[r2SCAN] MnPd₄Au in Cmmm, orthorhombic: energy above hull = 4 meV/atom, cohesive energy = 4.13 eV/atom, states at Fermi level = 0.59 per eV per atom, unenhanced Sommerfeld coefficient = 8.34 mJ/(mol K²), density = 12.26 g/cm³, formation energy with spin-orbit coupling = -0.290 eV/atom
[PBEsol+DMFT] Co₄Ag in Immm, orthorhombic: electronic heat capacity coefficient γ = 104.45 mJ/(mol K²)